Au8Pd4InBi3 in I4/mmm | PET-MAD-S 1.6 (machine-learned potential) | unit-cell volume (32 atoms) 608.7 Å³
Fe3Zn in Fm-3m | r²SCAN | unit-cell volume (16 atoms) 194.2 Å³ | volume per atom 12.13 Å³
monoclinic Zn3Hg2S5 in Cm, monoclinic | r²SCAN | unit-cell volume 440.1 Å³ | number of atoms in the cell 20
rhombohedral Ti2CaSrF12 in R-3m, rhombohedral | PET-MAD-S 1.6 (machine-learned potential) | unit-cell volume (hexagonal axes) 595.1 Å³ | number of atoms in the cell 48
orthorhombic FeV2C2 in Cmc21, orthorhombic | r²SCAN | unit-cell volume (Z = 4) 189.0 Å³ | volume per atom 9.452 Å³
monoclinic Sn3Sr2O8 in C2/m, monoclinic | r²SCAN | unit-cell volume (26 atoms) 388.4 Å³
monoclinic Ti2Nd2O7 in P21, monoclinic | BLYP | unit-cell volume (Z = 4) 581.2 Å³ | volume per atom 13.21 Å³
KNaPb2Br6 in R3 | r²SCAN | unit-cell volume (hexagonal axes) 1083 Å³ | number of atoms in the cell 30
tetragonal NbAg3O4 in I-42m, tetragonal | GGA-PBEsol | unit-cell volume 252.6 Å³ | number of formula units Z 2
orthorhombic Zn3Hg in Pnma, orthorhombic | r²SCAN | unit-cell volume 277.4 Å³ | number of formula units Z 4
monoclinic Ga2InAlO6 in Cm, monoclinic | DFT-LDA | unit-cell volume 215.0 Å³ | number of formula units Z 2
monoclinic Sn3SrO4 in Cm, monoclinic | rev-vdW-DF2 | unit-cell volume (16 atoms) 285.6 Å³